{"compound": "Ba3Si2As4", "space_group": "C2/c", "method": "HSE06 + spin-orbit coupling", "undoped Seebeck coefficient (900 K) [μV/K]": -536}
{"compound": "In3TlS5", "space_group": "C2/m", "system": "n-type carriers", "method": "HSE06 + spin-orbit coupling", "highest power factor over relaxation time (300 K) [×10¹⁰ W/(m K² s)]": 8.4, "highest power factor over relaxation time (600 K) [×10¹⁰ W/(m K² s)]": 19, "highest power factor over relaxation time (900 K) [×10¹⁰ W/(m K² s)]": 26}